1. C6H18Cl4N2Pd (P-1, no. 2): r2SCAN+rVV10 valence-band separation E_v1 − E_v2 0.14 eV
2. CsGaSn2F8 (P-1, no. 2): r²SCAN valence-band separation E_v1 − E_v2 1.13 eV
3. LiNbSeS (P-3m1, no. 164): r²SCAN valence-band separation E_v1 − E_v2 0.56 eV
4. Na4MgU3N8 (R-3m): r²SCAN valence-band separation E_v1 − E_v2 0.00 eV
5. Ca2Mg(BO3)2 (R-3m): r²SCAN valence-band separation E_v1 − E_v2 0.24 eV
6. Tl2ZnGeS4 (I-42m, no. 121): r2SCAN+rVV10 valence-band separation E_v1 − E_v2 0.83 eV
7. BaScO(AsO4) (C2/c): r²SCAN valence-band separation E_v1 − E_v2 0.07 eV
8. KLiSnF4 (P21/m, no. 11): r²SCAN valence-band separation E_v1 − E_v2 1.24 eV